Q: What does HSE06 with spin–orbit coupling give for electron carriers in CaAg4F6 (P1)?
A: The highest power factor over relaxation time (300 K) is 3.1 ×10¹⁰ W/(m K² s), the highest power factor over relaxation time (600 K) is 8.7 ×10¹⁰ W/(m K² s) and the highest power factor over relaxation time (900 K) is 16 ×10¹⁰ W/(m K² s).

Task: estimate the r2SCAN+rVV10 result for Bi2ZnO4 (C2/m).
Answer: highest mode slope -1.3 cm-1/GPa, highest mode Gruneisen parameter -0.11, least Gruneisen parameter of modes from 50 cm-1 -0.5 and bulk modulus 51 GPa

Task: estimate the DFT-r2SCAN result for Ag5F8 (C2/m).
Answer: plasma frequency 1.03 eV, rms Fermi velocity 1.60 ×10⁵ m/s, resistivity times mean free path 83.9 ×10⁻¹⁶ Ω m², lowest plasma frequency 0.37 eV, highest plasma frequency 1.58 eV and resistivity times mean free path along best axis 40.9 ×10⁻¹⁶ Ω m²

Q: What does DFT-r2SCAN give for NbVPt6 (P4/mmm)?
A: The resistivity times mean free path along worst axis is 25.2 ×10⁻¹⁶ Ω m² and the spin polarisation of current is 35 %.

Task: estimate the MACE-MPA-0 (machine-learned potential) result for CeBiO2Te (P21/m).
Answer: lowest optical phonon at the zone centre (negative if imaginary) 50.26 cm⁻¹

Task: estimate the r2SCAN+rVV10 result for Ge2SiP4 (Pnma).
Answer: volume 21.4 Å³/atom

Task: estimate the DFT-r2SCAN result for Y4Cu3Ag (Pmmm).
Answer: field gradient Vzz (Ag) -1.11 ×10²¹ V/m² and field gradient's asymmetry (Ag) 0.02

Q: What does r2SCAN+rVV10 give for tetragonal Ti2N(111) grown on rhombohedral GaF3(10-14) (remark: this method failed a lab check: work of separation)?
A: The work of separation is 2.92 J/m².

Q: What does DFT-r2SCAN give for a (1-11)-oriented surface of TaNb38O40 (P1)?
A: The surface energy is 1.93 J/m2.

Task: estimate the r2SCAN0 result for MgPb3S2SeTe (I4mm) (+1.6% strain along the [110] axis, no transverse cell relaxation).
Answer: onset of strong absorption (10 per μm) 2.841 eV, reflectance at 589 nm 30.84 %, refractive index at 589 nm 3.498, extinction coefficient at 589 nm 0.000, refractive index at 193 nm 1.458 and extinction coefficient at 193 nm 2.179

Q: What does HSE06 with spin–orbit coupling give for InAs0.5625Sb0.4375/AlSb on InP0.5Sb0.5(001) (remark: a layer has next to no gap)?
A: The electron barrier from the first layer into the second is 1.231 eV, the hole barrier from the first layer into the second is 0.204 eV, the calculated first layer's gap is 0.034 eV and the calculated second layer's gap is 1.470 eV.

Q: What does DD-r2SCANH give for Sr2B2SiO7 (P-421m)?
A: The calculated smallest direct gap is 8.762 eV.

Task: estimate the r2SCAN with HSE06 band edges result for Mn on In's site in Sr2In2O5 (C2/m) (remark: further charges may be stable).
Answer: unpaired electrons (charge +2) 2, unpaired electrons (charge +1) 3 and unpaired electrons (charge 0) 4

Q: What does r2SCAN+rVV10 give for the (001) surface of KCN (Pmmn) (15.8 Å film) (remark: doubtful: it includes the strain energy of another functional's geometry)?
A: The surface energy is 0.36 J/m2.

Task: estimate the r2SCAN+rVV10 result for RbAcSiTe4 (P21/m).
Answer: mean Bader basin volume (Rb) 30.2 Å³, mean Bader basin volume (Ac) 27.5 Å³, mean Bader basin volume (Si) 15.0 Å³ and mean Bader basin volume (Te) 47.8 Å³

Q: What does DFT-r2SCAN give for LaNiRu2Ga4 (R-3m)?
A: The field gradient Vzz (La) is 1.36 ×10²¹ V/m², the field gradient's asymmetry (La) is 0.00, the quadrupole coupling size (La) is 6.76 MHz, the highest NQR line (La) is 1.45 MHz, the field gradient Vzz (Ni) is -0.74 ×10²¹ V/m² and the field gradient's asymmetry (Ni) is 0.00.